Computed values

crystal  space group  system  theory  remark  result
hexagonal copper aluminum oxide (10-10) covered by monoclinic zirconium triselenide (001)  -  -  r2SCAN+rVV10  -  work of separation W_sep 0.412 J m-2; shortest nearest-neighbor distance across the interface 2.80 Å; interfacial dipole energy -0.248 eV
AuCuGaAl  Cmme  -  PBEsol  -  formation energy per atom -0.16 eV/atom
Tl2Sr(SeO4)2  R-3m  n-type carriers  HSE06+SOC  -  maximum S²σ/τ at 300 K 12 ×10¹⁰ W/(m K² s); maximum S²σ/τ at 600 K 28 ×10¹⁰ W/(m K² s); maximum S²σ/τ at 900 K 40 ×10¹⁰ W/(m K² s)
ScRh2Si2  I4/mmm  (001) surface, ending in Sc over Si  r2SCAN  -  work function Φ 3.01 eV
Zr5CrSb2  I4/mcm  -  r2SCAN  -  Sb quadrupolar coupling constant CQ (absolute value) 166 MHz; maximum antimony nuclear quadrupole resonance (NQR) frequency 44.2 MHz
Sr3In3Ga2  Cmcm  -  r2SCAN  metallic, and in good metals electrons carry most of the heat  ratio of bulk modulus to shear modulus 1.42; longitudinal sound velocity 3.77 km s⁻¹; sound velocity vT (shear mode) 2.27 km s⁻¹; Debye velocity 2.51 km s⁻¹; Debye temperature (ΘD) 244 K; κ_min 0.49 W/m·K
V8WGe  I41/a  -  r2SCAN  -  magnetic moment 0.00 Bohr magnetons per atom
amorphous Al0.5Bi0.5O1.5  -  -  r2SCAN+rVV10  a learned potential made the glass  specific heat capacity in the harmonic approximation at 500 K 0.388 J/g·K; specific heat capacity in the harmonic approximation at 600 K 0.402 J/g·K
PdSn5Ge12O36  C2  -  r2SCANh  -  calculated energy gap 2.99 eV
Fe2VS4  P-1  -  HSE06  -  calculated energy gap 0.71 eV
Co3Cr on amorphous SiO2  -  -  r2SCAN with HSE06 band edges  a learned potential made the glass; doubtful  hole Schottky barrier 5.026 eV
MoAg4  I4/m  -  MACE-MPA-0 (machine-learned potential)  -  stiffness matrix element C44 53.92 GPa; ν_VRH 0.340; longitudinal sound speed in the polycrystalline material 3.851 km s⁻¹; transverse sound velocity vt of the polycrystalline aggregate 1.898 km s⁻¹; θD from the mean sound velocity 244.6 K
gold (111) in contact with bixbyite-type indium oxide (110)  -  -  r2SCAN+rVV10  this method failed a lab check: a work of adhesion's change between two substrates  work of separation W_sep 1.14 J m-2; W_adh (upper limit 2 × metal surface energy) 1.14 J m-2; Young–Dupré contact angle 94 °
MgSc2S4  R-3m  -  HSE06+D3  -  K0 31 GPa
Co2NiRh5  I4/mmm  -  r2SCAN  -  lightness (L*) 89; CIELAB a* 0.00; CIE 1976 b* coordinate 2; C* (CIELAB color) 2
Sc3Pd2PtGa3  P-62m  -  r2SCAN  -  C_abs/V of a small sphere in water (400–700 nm) 15 μm²/μm³; C_abs/V of a small sphere in water (700–1350 nm) 5.2 μm²/μm³
Bi4Nb2O11  P-1  n-type carriers  r2SCAN+SOC  -  Seebeck coefficient at 600 K and a carrier concentration of 1e+18 cm⁻³ -684 μV/K; Seebeck coefficient at 600 K and a carrier concentration of 1e+19 cm⁻³ -485 μV/K; Seebeck coefficient at 600 K and a carrier concentration of 1e+20 cm⁻³ -287 μV/K; Seebeck coefficient at 600 K and a carrier concentration of 1e+21 cm⁻³ -87 μV/K
V2CoPd9  P4/mmm  -  r2SCAN  -  zz component of the V electric-field-gradient tensor in its principal axis system -1.07 ×10²¹ V/m²; vanadium electric field gradient (EFG) asymmetry parameter 0.00; V quadrupolar coupling constant CQ (absolute value) 1.34 MHz; maximum vanadium nuclear quadrupole resonance (NQR) frequency 0.288 MHz; zz component of the Co electric-field-gradient tensor in its principal axis system -3.27 ×10²¹ V/m²; cobalt electric field gradient (EFG) asymmetry parameter 0.00
BaSr7Cu4Co4O24  Cm  -  r2SCAN+U  -  N(EF) 0.47 per eV per atom
Sr2Ru3O8  C2/m  -  r2SCAN  -  crystallographic density Dx 5.60 g/cm^3; energy above the convex hull of competing phases 39 meV atom⁻¹; cohesive energy per atom 5.29 eV/atom
hexagonal GeSb2Te4  R-3m  neutral Te vacancy, site 6c at 0 0 0.13, Te-rich  r2SCAN+rVV10  -  variation of the total magnetic moment 0.0 μB
Sc2InGaO6  P-3m1  -  G0W0+BSE  -  refractive index at 589 nm including excitonic effects 2.168
K4OBr2  I4/mmm  holes  r2SCAN+SOC  -  maximum S²σ/τ at 300 K 25 ×10¹⁰ W/(m K² s); maximum S²σ/τ at 600 K 45 ×10¹⁰ W/(m K² s); maximum S²σ/τ at 900 K 54 ×10¹⁰ W/(m K² s)
HfNb2C2  Immm  Be at an interstitial site (Be_i)  r2SCAN  -  binding energy of an extra beryllium atom to the host lattice -0.90 eV; relaxation volume of one Be interstitial 4.3 Å³; change in the cell's net magnetic moment due to a single beryllium interstitial 0.00 μB
ordered MgGeAs1.5P0.5  C2  n-type carriers  r2SCAN+SOC  -  Seebeck coefficient at 300 K and a carrier concentration of 1e+18 cm⁻³ -383 μV/K; Seebeck coefficient at 300 K and a carrier concentration of 1e+19 cm⁻³ -250 μV/K; Seebeck coefficient at 300 K and a carrier concentration of 1e+20 cm⁻³ -159 μV/K; Seebeck coefficient at 300 K and a carrier concentration of 1e+21 cm⁻³ -67 μV/K
CaCuAs  P63/mmc  -  HSE06+SOC  -  Seebeck coefficient at zero doping and 300 K with 1/τ(E) ∝ DOS(E) 753 μV/K; Seebeck coefficient at zero doping and 600 K with 1/τ(E) ∝ DOS(E) 365 μV/K; Seebeck coefficient at zero doping and 900 K with 1/τ(E) ∝ DOS(E) 250 μV/K
C22H32CuF2N4O6  P-1  -  r2SCAN+rVV10 shifted to the HSE06 gap  -  long-wavelength limit of the optical refractive index n∞ 1.64; electronic part of the relative permittivity (εel) 2.68; 589 nm refractive index 1.66; long-wavelength Δn 0.179; double refraction for 589 nm light 0.193; Abbe number 47
omega-phase Zr  -  single aluminum impurity atom  r2SCAN  it replaces Zr  solution energy relative to the elemental solute -0.59 eV; solution energy at the solubility limit 0.64 eV; volume change of the host lattice -10.3 Å³ per solute atom
Zr2CuSb3  P-4m2  -  r2SCAN, Reuss's bound at 300 K  -  bulk modulus (Reuss bound) at 300 K calculated with r²SCAN 93.6 GPa
Sr2AuAs  Fm-3m  -  r2SCAN+rVV10  -  energy above the convex hull 37 meV atom⁻¹; cohesive energy per atom 3.79 eV/atom; crystallographic density Dx 6.87 g/cm^3; ΔHf (incl. SOC) -1.083 eV/atom
RbInBiH  P3m1  -  rev-vdW-DF2  -  formation energy per atom -0.24 eV/atom
LiSn2Te3  P4/mmm  -  r2SCAN+rVV10  -  volume per atom 29.0 Å³ per atom